Computed values

formula, symmetry, functional, onset of direct absorption at 1 per μm [eV], calculated onset above band gap [eV], onset of direct absorption at 10 per μm [eV], direct absorption at 589 nm [per μm], efficiency of an ideal solar cell 0.5 μm thick by direct absorption [%]
thiazyl fluoride trimer, "R-3, no. 148", r2SCAN+rVV10 shifted to the HSE06 gap, 5.51, 0.05, 5.53, 0.00, 0.0
K3NpO4(OH)2·2H2O, "P2_1/c, no. 14", r2SCAN shifted to the HSE06 gap, 4.63, 0.92, 4.80, 0.00, 0.1
Rb2BaNpO5, Immm, r2SCAN shifted to the HSE06 gap, 4.93, 0.90, 5.05, 0.00, 0.0
BaAgRhF6, "P312, no. 149", r2SCAN shifted to the HSE06 gap, 4.45, 0.04, 4.98, 0.00, 0.0
Rb4SeS, R-3m, r2SCAN+rVV10 shifted to the HSE06 gap, 3.20, 0.40, 3.76, 0.00, 2.9
HgCoCl4, "P-42c, no. 112", r2SCAN+U+rVV10 shifted to the HSE06 gap, 3.66, 0.34, 4.38, 0.00, 0.6
La(HSO4)3, "P6_3, no. 173", r2SCAN shifted to the HSE06 gap, 7.73, 0.07, 7.96, 0.00, 0.0
FrPbCl3, "P4/mbm, no. 127", r2SCAN+rVV10 shifted to the HSE06 gap, 2.99, 0.12, 3.79, 0.00, 5.0
K3Ac2BiSe6, "C2/m, no. 12", r2SCAN+rVV10 shifted to the HSE06 gap, 3.63, 0.09, 3.69, 0.00, 0.8
CsNa2AgCl4, "Cmcm, no. 63", r2SCAN+rVV10 shifted to the HSE06 gap, 4.80, 0.06, 5.77, 0.00, 0.0
GdMnTeO6, "C2/c, no. 15", r2SCAN+U shifted to the HSE06 gap, 3.02, 0.17, 4.72, 0.00, 3.5
RbMgAuS2, "Cmme, no. 67", r2SCAN+rVV10 shifted to the HSE06 gap, 3.16, 0.21, 3.87, 0.00, 3.2
C13H14O3S, "P-1, no. 2", r2SCAN+rVV10 shifted to the HSE06 gap, 4.29, 0.05, 4.39, 0.00, 0.0
barium monoselenide, "R3m, no. 160", r2SCAN+rVV10 shifted to the HSE06 gap, 3.23, 0.36, 3.47, 0.00, 2.3
C10H12N2O11S2U, "P-1, no. 2", r2SCAN+rVV10 shifted to the HSE06 gap, 4.15, 0.03, 4.40, 0.00, 0.0
P2TeO6F2, "P-3, no. 147", r2SCAN+rVV10 shifted to the HSE06 gap, 5.08, 0.02, 5.28, 0.00, 0.0
CsKSnS3, "C2/m, no. 12", r2SCAN+rVV10 shifted to the HSE06 gap, 3.53, 0.13, 3.96, 0.00, 1.1
LiPuBr4, P2/m, r2SCAN+rVV10 shifted to the HSE06 gap, 3.66, 0.29, 5.28, 0.00, 0.3
La4Cu4O4SeS3, P4mm, r2SCAN shifted to the HSE06 gap, 2.98, 0.13, 3.53, 0.00, 4.8
Ga2RuBr8, C2/m, r2SCAN+rVV10 shifted to the HSE06 gap, 3.02, 0.25, 4.13, 0.00, 3.7
Rb2KTl3Cl6, "C2/m, no. 12", r2SCAN+rVV10 shifted to the HSE06 gap, 4.76, 0.15, 5.30, 0.00, 0.0
LiYb2Cl5, "C2/c, no. 15", r2SCAN shifted to the HSE06 gap, 4.05, 0.26, 4.46, 0.00, 0.0
Pb2BrF3, "C2/m, no. 12", r2SCAN shifted to the HSE06 gap with spin–orbit coupling, 4.29, 0.04, 4.53, 0.00, 0.0
vanthoffite Na6Mg(SO4)4, -, r2SCAN shifted to the HSE06 gap, 8.64, 1.22, 9.43, 0.00, 0.0
KCaCuCl4, P21/m, r2SCAN+rVV10 shifted to the HSE06 gap, 4.87, 0.39, 5.82, 0.00, 0.0
C16H11Cl2CuN3O2, "P-1, no. 2", r2SCAN+rVV10 shifted to the HSE06 gap, 3.30, 0.01, 4.69, 0.00, 1.6
InCrSnF6, "P3m1, no. 156", r2SCAN+U+rVV10 shifted to the HSE06 gap, 3.51, 0.01, 3.67, 0.00, 1.2
K4SrCl6, "R-3c, no. 167", r2SCAN+rVV10 shifted to the HSE06 gap, 6.51, 0.06, 7.34, 0.00, 0.0
C12H13BN8, P21, r2SCAN+rVV10 shifted to the HSE06 gap, 5.23, 0.07, 5.64, 0.00, 0.0